Calculated properties

| compound | symmetry | theory | computed bandgap [eV] | experiment |
|---|---|---|---|---|
| cubic Sn3As4 | P-43m | hybrid DFT (HSE06) | 1.09 | - |
| orthorhombic AgSbS2 | Pnma | r2SCAN+D3(BJ) | 1.54 | AgSbS2 (phase not stated): band gap 1.72 eV |
| Nb2Co3Ge | P63/mmc | hybrid DFT (HSE06) | 0.00 | - |
| hexagonal Rb2GeF6 | P63mc | hybrid DFT (HSE06) | 8.73 | - |
| trigonal Li2Pd(OH)6 | P-3 | hybrid DFT (HSE06) | 3.86 | - |
| trigonal ZnPtPuO6 | P-31c | hybrid DFT (HSE06) | 2.12 | - |
| rhombohedral Ta2PtTi3 | R-3m | r2SCAN+SOC | 0.00 | - |
| orthorhombic Fe3Rh2Pt3 | Immm | hybrid DFT (HSE06) | 0.00 | - |
| tetragonal Ti8Mo2NiPt | I4/mmm | AM05 | 0.00 | - |
| tetragonal HfZr2Au4Sn4 | I-42m | hybrid DFT (HSE06) | 0.54 | - |
| BaPb2BrF5 | P4/nmm | hybrid DFT (HSE06) | 4.33 | - |
| Mn5Ge2SiB | Cmcm | DFT (r2SCAN) | 0.00 | - |